Computed values

HgBe3Te4 (P-43m) was studied in r²SCAN+rVV10, where its hole effective mass (harmonic mean over directions) equals 0.278 mₑ. SnCr4AgSe8 (F-43m) (at a temperature of 600 K) was studied in r2SCAN, where its median MFP of heat-carrying phonons equals 28 nm, its thermal-conductivity-weighted median phonon group velocity equals 1.8 km/s and its median τ of heat-carrying phonons equals 11 ps. MgSe2 (R-3m) was studied in r2SCAN, where its electric field gradient (EFG) Vzz at magnesium nuclei equals 0.47 ×10²¹ V/m², its asymmetry parameter of the electric field gradient at Mg equals 0.00, its Mg quadrupolar coupling constant CQ (absolute value) equals 2.24 MHz, its max. NQR freq. (Mg) equals 0.672 MHz, its electric field gradient (EFG) Vzz at selenium nuclei equals 55.4 ×10²¹ V/m² and its asymmetry parameter of the electric field gradient at Se equals 0.00. Zr5Co2Ga (I4/mcm) was studied in r2SCAN, where its average QTAIM atomic volume of Zr equals 16.8 Å^3, its average QTAIM atomic volume of Co equals 20.5 Å^3 and its average QTAIM atomic volume of Ga equals 26.0 Å^3. Cr2Se2S (P21/m) was studied in HSE06, where its theoretical band gap equals 1.17 eV. Mn5Co2Sr9O21 (C2/c) was studied in r²SCAN+U, where its single-crystal elastic constant C11 equals 190 GPa, its single-crystal elastic constant C12 equals 66.0 GPa, its single-crystal elastic constant C13 equals 59.5 GPa, its single-crystal elastic constant C22 equals 189 GPa, its single-crystal elastic constant C23 equals 60.1 GPa and its single-crystal elastic constant C33 equals 282 GPa. ordered GeS0.5Se0.25Te0.25 (Cm) was studied in r2SCAN (remark: doubtful: it relaxed to a cell whose proportions differ from the given one's by over 8%), where its lowest zone-center optical phonon frequency (negative if imaginary) equals 53.36 cm-1, its one-third of the trace of the high-frequency dielectric tensor equals 16.24 and its long-wavelength index of refraction (isotropic average) equals 4.030. A Bi-for-As substitution (next to 6 Nb) in NbTaCAs (P-6m2) (1 in every 8 substituted) was studied in r2SCAN, where its lattice parameter along the a axis equals 3.348 angstrom, its c-axis lattice parameter equals 12.02 angstrom, its mean dopant-site bond length (CN = 6) equals 2.812 angstrom and its relative change in volume per atom equals 1.974 %. OsTl2KBr8 (P2/m) was studied in r²SCAN+rVV10, where its AFM–PM transition temperature TN equals 122 K, its magnetic transition temperature (MFA) equals 298 K, its Weiss constant θ equals -298 K, its magnon bandwidth W equals 62 meV and its maximum spin-wave velocity equals 60 km/s. Within r²SCAN+rVV10, C6H8N2O4 (P2_1/c) is found to have a B of 12.5 GPa. RuMgRa2O6 (Fm-3m) was studied in r2SCAN, where its imaginary part of the dielectric constant due to interband transitions at 3 eV equals 5.9 and its imaginary part of the dielectric constant due to interband transitions at 5 eV equals 1.8. Within r²SCAN with HSE06 band edges, P on Si's site in Ag4SiO4 (P42/n) (remark: further charges may be stable) is found to have a charge-state transition level (0/1+) referenced to the VBM of 1.71 eV and a charge-state transition level (0/1+) under the CBM of 0.14 eV.